Computed values

TiV3O9 (space group P2_1, no. 4) by r²SCAN+U => calculated minimum vertical gap between the valence and conduction bands 1.29 eV